Computed values

crystal  space group  case  theory  remark  result  experiment
Ga3Al4P3As4  R3m, No. 160  -  GGA-PBEsol  -  computed band-gap energy 1.1 eV  -
K5H4Cl  R-3m, No. 166  -  r²SCAN shifted to the HSE06 gap  -  energy at which direct absorption first reaches 1 per micrometre 4.68 eV; computed offset of the absorption onset above the band gap 0.00 eV; energy at which direct absorption first reaches 10 per micrometre 4.73 eV; α_dir(589 nm) 0.00 per μm; ideal solar cell efficiency for a 0.5 μm thick absorber with direct absorption only 0.0 %  -
Na3In2RhO6  C2/m  -  r²SCAN  -  electric field gradient (EFG) Vzz at indium nuclei 5.96 ×10²¹ V/m²; electric field gradient asymmetry η at the indium nucleus 0.08; In quadrupolar coupling constant CQ (absolute value) 111 MHz; frequency of the uppermost In NQR line 18.5 MHz; electric field gradient (EFG) Vzz at rhodium nuclei -1.98 ×10²¹ V/m²; electric field gradient asymmetry η at the rhodium nucleus 0.16  -
Sb2Se3  C2/m, No. 12  -  HSE06+SOC  -  electrical conductivity per relaxation time σ/τ of the undoped material in its most conductive direction at 600 K 0.0059 ×10¹⁸ per Ω m s; electrical conductivity per relaxation time σ/τ of the undoped material in its most conductive direction at 900 K 0.15 ×10¹⁸ per Ω m s; electrical conductivity divided by relaxation time (undoped, second-best conducting axis, 600 K) 0.0057 ×10¹⁸ per Ω m s; electrical conductivity divided by relaxation time (undoped, second-best conducting axis, 900 K) 0.13 ×10¹⁸ per Ω m s; undoped σ/τ along the least conducting axis at 600 K 0.0026 ×10¹⁸ per Ω m s; undoped σ/τ along the least conducting axis at 900 K 0.065 ×10¹⁸ per Ω m s  -
Au5ZnGa  Cmcm  -  r²SCAN  -  σ_abs/V for a small spherical nanoparticle in water at λ = 400–700 nm 18 μm²/μm³; σ_abs/V for a small spherical nanoparticle in water at λ = 700–1350 nm 3.3 μm²/μm³  -
Mg2ZnSb2 (01-11)  P3m1, No. 156  top layer Sb, then Zn  r²SCAN  -  WF 4.8 eV  -
SrGe(PO4)2  C2/m, No. 12  p-type conduction  r²SCAN+SOC  -  highest power factor normalised by the relaxation time at 300 K 16 ×10¹⁰ W/(m K² s); highest power factor normalised by the relaxation time at 600 K 30 ×10¹⁰ W/(m K² s); highest power factor normalised by the relaxation time at 900 K 38 ×10¹⁰ W/(m K² s)  -
Sr4Ca2SnGeS8  C2/m, No. 12  -  HSE06  -  computed minimum direct band gap 2.572 eV  -
Ba3NF3  P21/m, No. 11  point defect C_N  r²SCAN with HSE06 band edges  -  number of unpaired electrons (q = +1) 2; number of unpaired electrons (q = 0) 1; number of unpaired electrons (q = -1) 0.00  -
Fe3GaAs  P-6m2, No. 187  -  r²SCAN  -  resistivity–mean free path product along the worst axis 15.6 ×10⁻¹⁶ Ω m²; transport spin polarisation 71 %  -
Cs4H4TeS3  Cm  on the lattice of Rb4H4TeS3  MACE-MPA-0+D3(BJ) (machine-learned potential)  -  lowest Γ-point phonon frequency excluding acoustic modes (imaginary reported as negative) -267.6 cm-1  -
Ti5Si3 (0001)/Al2TiO5 (011) interface  -  -  r²SCAN+rVV10  -  minimum atom–atom distance between film and substrate 1.87 angstrom; interface dipole Δ -0.608 eV  -
Rb4V6O12(TeO6)(TeO3)2  R-3c, No. 167  -  r²SCAN  -  shortest V–O distance 1.62 angstrom; shortest Te–O distance 1.91 angstrom; shortest Rb–O distance 2.93 angstrom  -
Rb2TaNiSe4  Fddd, No. 70  -  r²SCAN+rVV10  -  electric field gradient (EFG) Vzz at selenium nuclei 9.24 ×10²¹ V/m²; electric field gradient asymmetry η at the selenium nucleus 0.18  -
Bi3W2AsO12  P1, No. 1  -  phonons at Γ and the response to a field (r²SCAN)  -  relative permittivity εr (static, AMSET input) 26.8; effective polar optical phonon energy 46 meV  -
NbFePt4  C2/m, No. 12  -  r²SCAN  -  resistivity–mean free path product along the worst axis 16.8 ×10⁻¹⁶ Ω m²; transport spin polarisation -13 %  -
Ag4Au5Ga  P-1, No. 2  -  r²SCAN  -  DOS(EF) (with SOC) 0.28 per eV per atom  -
Mg2HgCdSe4  I-42m, No. 121  -  r²SCAN  -  electronic part of the relative permittivity at the r²SCAN level 5.85  -
BaMnO4  P212121, No. 19  -  r²SCAN+U  -  effective mass of electrons 11.00 m_e  -
CrB/GaN (0001)  -  -  r²SCAN  -  interface energy E_int 2.68 J/m^2  -
Cu2HgSnTe2S2  C2, No. 5  conduction electrons  r²SCAN+SOC  The undoped crystal's own electrons and holes change the coefficient by 10 μV/K or more up to 10¹⁸ per cm³ at 300 K, up to 10¹⁹ at 600 K and up to 10²⁰ at 900 K, and the second set's often at heavier doping and lower temperature too. Those values hang on the gap, and on giving electrons and holes the same relaxation time. r2SCAN usually makes a gap too narrow. HSE06 gives these bands a gap of 0.51 eV  S at carrier concentration 1e+18 cm⁻³ and T = 300 K -110 μV/K; S at carrier concentration 1e+19 cm⁻³ and T = 300 K -109 μV/K; S at carrier concentration 1e+20 cm⁻³ and T = 300 K -54 μV/K  -
LaTaNbRu2  I-4m2  -  r²SCAN  -  volume per atom 21 Å³/atom  -
Li3Hf5Co3Ni2Ge5  C2, No. 5  temperature: 600, bands: hse06, doping: 21  r²SCAN's bands fitted to HSE06's (with spin-orbit coupling)  -  bandgap of the input band structure (HSE06 with spin-orbit coupling, negative if the bands overlap) 1.30 eV  -
monoclinic Lu2O3  C2/m, No. 12  -  r²SCAN shifted to the HSE06 gap  -  long-wavelength index of refraction 2.00; electronic dielectric constant 3.98; n at 589 nm 2.02; long-wavelength birefringence 0.041; refractive-index anisotropy at 589 nm 0.043; Abbe number Vd 49  refractive index 1.99 (B, at 589 nm); Lu2O3 (Ia-3): electronic permittivity 4
CuInTiTe3  P21/m, No. 11  -  r²SCAN+rVV10  -  ⟨V_Bader⟩(Cu) 14.5 Å3; ⟨V_Bader⟩(In) 26.8 Å3; ⟨V_Bader⟩(Ti) 11.2 Å3; ⟨V_Bader⟩(Te) 34.8 Å3  -
TcRu  P-6m2, No. 187  -  r²SCAN  -  compression modulus 334 GPa  -
V2TiSiC4  P3m1, No. 156  -  PET-OMAD-S (machine-learned potential)  -  lowest Γ-point phonon frequency excluding acoustic modes (imaginary reported as negative) 107.6 cm-1  -
Cs2PaU3O12  R-3m, No. 166  -  r²SCAN  -  free-carrier plasma frequency 0.24 eV; RMS Fermi velocity 0.27 ×10⁵ m/s; ρλ 243 ×10⁻¹⁶ Ω m²; smallest principal plasma frequency 0.02 eV; largest principal plasma frequency 0.30 eV; resistivity–mean free path product along the best axis 163 ×10⁻¹⁶ Ω m²  -
LiCu3MnS4  P-43m, No. 215  -  r²SCAN  -  μ_Cu -0.13 μB; μ_Mn 3.31 μB; μ_S -0.06 μB  -
Li2HgInF8  I-4m2, No. 119  -  r²SCAN  -  energy above the convex hull 43 meV atom⁻¹; cohesive energy 3.48 eV atom⁻¹; D_calc 5.25 g cm⁻³; E_form (SOC) -2.394 eV atom⁻¹  -
Hf3Ti2Al3  R-3m  -  r²SCAN  -  formation energy per atom -0.3 eV atom⁻¹  -
Pt2CoRu5Al8  I4/mmm, No. 139  +1% biaxial strain parallel to (100)  GGA-PBEsol  -  density of states within about 0.4 eV of the Fermi energy 0.527 states/eV per atom; E(ε) − E(0) 3.268 meV atom⁻¹; direction-averaged in-plane stress σip (positive for tension) 3.988 GPa  -